Mn₄P₆N₁₂S in I4̄3m, #217; r²SCAN; number of 3p electrons per sulfur atom in filled states: 5.1; S 3p-band center vs. VBM (occupied states): -2.94 eV